Calculations on monoclinic Sc2CuAl3 (space group Cm) with PBEsol yield a unit cell volume (Z = 2) of 207.2 Å³.

With HSE06, we obtain for tetragonal CdIn2GeN4 (space group I-42m) a cell volume of 228.1 Å³ and a number of atoms in the cell of 16.

With r2SCAN+U+rVV10, we obtain for monoclinic Fe(NH3)3F3 (space group P2_1/c) a cell volume V (64 atoms) of 531.8 Å³.

Calculations on monoclinic Ba2Sr48Zn21 (space group P2/m) with r2SCAN yield a unit cell volume (Z = 1) of 2956 Å³ and a volume per atom of 41.63 Å³.

Calculations on PdIn (space group R-3m) with LDA yield a volume of the conventional unit cell (hexagonal axes, 6 atoms) of 99.09 Å³.

Calculations on tetragonal YZnAsO (space group P4/nmm) with r2SCAN yield a unit-cell volume of 137.9 Å³ and a number of formula units Z of 2.

Calculations on La2GaSi5 (space group Amm2) with PET-MAD-S 1.6 (machine-learned potential) yield a conventional cell volume of 316.2 Å³ and a number of atoms in the cell of 16.

With GFN1-xTB (tight binding), we obtain for MoSSe (space group P-3m1) (remark: doubtful: it relaxed to a cell whose proportions differ from the given one's by over 8%) a volume of the conventional unit cell of 228.4 Å³, a number of atoms in the cell of 12 and a volume per atom of 19.04 Å³.

With PBEsol, we obtain for rutile molybdenum dioxide a unit-cell volume of 67.37 Å³ and a number of formula units Z of 2.

Calculations on orthorhombic Tl3AgH4 (space group Imm2) with r2SCAN yield a volume of the conventional unit cell (Z = 2) of 285.1 Å³.

With HSE06+D3(BJ), we obtain for orthorhombic HfCl3Br (space group Pmn2_1) a unit cell volume (Z = 2) of 324.3 Å³.

Calculations on monoclinic GeHfSn2Si2N8 (space group Pm) with PBEsol yield a volume of the conventional unit cell of 192.6 Å³ and a number of formula units Z of 1.

Calculations on CoAl3 (space group P63/mmc) with HSE06 yield a volume of the unit cell (8 atoms) of 109.0 Å³.

With LDA, we obtain for cubic InF3 (indium fluoride) (space group Pm-3m) a unit cell volume (Z = 1) of 69.61 Å³.

Calculations on monoclinic KLiZn3O4 (space group Cm) with PBEsol yield a unit cell volume (Z = 2) of 221.0 Å³.

With PBEsol, we obtain for CaPbHf2O6 (space group Pmm2) a volume of the unit cell of 137.9 Å³, a number of atoms in the cell of 10 and a volume per atom of 13.79 Å³.